Q: What does DFT-r2SCAN give for HfTiN (C2/m, monoclinic)?
A: The elastic stiffness constant C$_{46}$ is -39.7 GPa.